Compound & Space group & Method & BH_max limit [kJ/m³] & Spin-only magnetisation [T] \\
\hline
rhombohedral Co$_{3}$FeTi$_{2}$ & R-3m, no. 166 & r2SCAN + spin-orbit coupling & 101 & 0.71 \\
orthorhombic IrMnP & Pnma, no. 62 & r2SCAN + spin-orbit coupling & 200 & 1.00 \\